Calculations on triclinic HfZrPdS$_{6}$ [P1, triclinic] (+1% biaxial strain in the (010) plane) with rev-vdW-DF2 yield a CBM effective mass of 0.40 m0.
With r²SCAN, we obtain for orthorhombic MgNi$_{5}$P$_{3}$ [Cmcm, orthorhombic] a 400–700 nm absorption cross section per volume of a sphere in water in the small-particle limit of 20 μm²/μm³ and a 700–1350 nm absorption cross section per volume of a sphere in water in the small-particle limit of 5.2 μm²/μm³.
Calculations on amorphous Si57Al26Zr11B6 oxynitride with 45% N with r²SCAN+rVV10 (remark: a learned potential made the glass) yield an average Born effective charge of Al of 2.79 e, an average Born effective charge of B of 2.12 e, an average Born effective charge of N of -2.31 e, an average Born effective charge of O of -1.98 e, an average Born effective charge of Si of 3.28 e and an average Born effective charge of Zr of 4.44 e.
With HSE, we obtain for Ti hopping between interstitial positions in zinc-blende GaAs (charge state +2, unpaired electrons: 2) a 3D migration barrier of 1.39 eV.